Formula; Symmetry; Theory; Incompressibility [GPa]
ruthenium monosilicide; #62; PET-OMAD-S (machine-learned potential); 228